When LiZr2Sb3 (P-4m2) is calculated with DFT-r2SCAN, the mass per unit volume is 6.67 g/cm³, the ΔE vs. competing phases is 113 meV atom⁻¹, the E_coh is 4.06 eV per atom and the DOS at the Fermi level is 0.33 per eV per atom.

When LiScAu2Sb2 (P-4m2) is calculated with DFT-HSE06, the electronic band gap at the HSE06 level is 0.00 eV.

We ran DFT-PBE on WCaBa2O6 (Fm-3m, #225) and found that its incompressibility is 112 GPa.

When Cu3Au-type Pb3Na is calculated with DFT-r2SCAN, the formation energy per atom is -0.16 eV per atom.

We ran DFT-PBE on cubic TaKO3 and found that its shear elastic modulus is 122.7 GPa and its Young modulus is 302 GPa. In the lab, it shows a shear modulus of 124 GPa and a Young's modulus of 316 GPa.

When YLa (P63/mmc, #194) is calculated with PBEsol with the coupling to phonons, the Sommerfeld constant γ is 11.36 mJ/(mol K²).

When Hg5MgO6 (Cm, #8) is calculated with MACE-MPA-0 (machine-learned potential), the formation energy per atom is -0.71 eV per atom.

When MoFe2 (P63/mmc, #194) is calculated with RPBE (remark: doubtful: it includes the strain energy of another functional's geometry), the formation energy per atom is 0.04 eV per atom.

When Au (biaxial ε_∥ = +3%, (110) plane) is calculated with DFT-PBEsol, the electron-phonon coupling constant λ is 0.199 and the electronic mean free path at room temperature is 30.82 nm. Measurements on unstrained Au (Fm-3m) find an electron–phonon coupling constant of 0.13 (femtosecond pump-probe reflectivity).

When ordered In0.5Sc0.5N (P-4m2, #115) is calculated with DFT-PBEsol, the total (electronic + ionic) dielectric constant is 12.3.

When L12 Zn3Nb (Pm-3m, #221) is calculated with linear response in PBEsol, the λ_ep is 0.17.

We ran WC on Al3PAs2 (P3m1, #156) (biaxial ε_∥ = +1%, (10-10) plane) and found that its reciprocal of the direction-averaged inverse hole effective mass is 0.278 m_e.

When RbNaTiO3 (C2/c) (gap: G0W0) is calculated with the Bethe-Salpeter equation (on r²SCAN's bands), the lowest singlet exciton binding energy from the Bethe–Salpeter equation is 1.786 eV, the energy separation from S_1 to the first bright excitonic state is 0.000 meV, the energy difference ΔE between the first non-dark singlet state and the lowest singlet state is 0.000 meV, the first bright exciton's total oscillator strength is 0.17 per nm³, the oscillator strength of the first bright exciton along its strongest polarization direction is 0.5 per nm³ and the singlet–triplet exchange splitting of the lowest exciton is 54.9 meV.

When matlockite-type BaClF (P4/nmm, #129) is calculated with DFT-HSE06, the computed smallest direct gap is 6.83 eV.

We ran DFT-r2SCAN on NiRuAs (P4/nmm) and found that its mass per unit volume is 9.93 g/cm³, its E_coh is 4.74 eV per atom and its DOS at the Fermi level is 1.08 per eV per atom.

When MgLuLiAs2 (P3m1, #156) is calculated with DFT-r2SCAN, the total magnetic moment per atom is 0.00 Bohr magnetons per atom.